DFT results

Crystal & Symmetry & Method & Average effective mass of holes parallel to the layers from HSE06 [m₀] \\
\hline
tetragonal LiSH & P4/nmm, #129 & HSE06 & 1.60 \\